{"formula": "InPtFeO6", "sg": "P42nm, No. 102", "xc": "r2SCAN+U", "cell volume V (18 atoms) [Å³]": 206.1, "volume per atom [Å³]": 11.45}
{"formula": "double perovskite ReCoCa2O6", "xc": "PBE+U", "cell volume V [Å³]": 236.6, "number of formula units Z": 2, "volume per atom [Å³]": 11.83}
{"formula": "HfPd2Se6", "sg": "C2/m", "xc": "rVV10", "cell volume V [Å³]": 430.1, "number of atoms in the cell": 18}
{"formula": "ZnHgTe2", "sg": "P3m1, No. 156", "xc": "HSE06", "cell volume V [Å³]": 257.2, "number of formula units Z": 2, "volume per atom [Å³]": 32.15}
{"formula": "CdZnTe2", "sg": "P3m1", "xc": "LDA", "cell volume V [Å³]": 120.0, "number of atoms in the cell": 4, "volume per atom [Å³]": 29.99}
{"formula": "Sm3Bi4", "sg": "P4/nmm", "xc": "r2SCAN+rVV10", "cell volume V (14 atoms) [Å³]": 447.2}
{"formula": "BiCuCaTe3", "sg": "P21/m, No. 11", "xc": "PET-OMat-S (machine-learned potential)", "cell volume V [Å³]": 370.5, "number of formula units Z": 2}
{"formula": "MgKBO3", "sg": "P213, No. 198", "xc": "r²SCAN", "cell volume V [Å³]": 316.3, "number of atoms in the cell": 24}
{"formula": "TlZr3", "sg": "Pm-3m, No. 221", "xc": "r²SCAN", "cell volume V [Å³]": 89.48, "number of formula units Z": 1}
{"formula": "Ga6N5P", "sg": "P3m1, No. 156", "xc": "GFN1-xTB (tight binding)", "cell volume V (Z = 1) [Å³]": 176.0, "volume per atom [Å³]": 14.67}
{"formula": "Sn4Pt", "sg": "Ccce, No. 68", "xc": "HSE06", "cell volume V (20 atoms) [Å³]": 472.3}
{"formula": "Nb2RhPt", "sg": "I4/mmm", "xc": "r²SCAN", "cell volume V [Å³]": 127.0, "number of atoms in the cell": 8}
{"formula": "RhLiSe2", "sg": "R-3m, No. 166", "xc": "HSE06", "cell volume V (hexagonal axes, 12 atoms) [Å³]": 218.7}
{"formula": "Bi2Na", "sg": "C2/m, No. 12", "xc": "r2SCAN+rVV10", "cell volume V [Å³]": 398.3, "number of formula units Z": 4}
{"formula": "BaNa4As2", "sg": "R-3m, No. 166", "xc": "vdW-DF-cx", "cell volume V (hexagonal axes, 21 atoms) [Å³]": 572.7}
{"formula": "A15 PdV3", "xc": "GGA-PBEsol", "cell volume V (Z = 2) [Å³]": 107.2}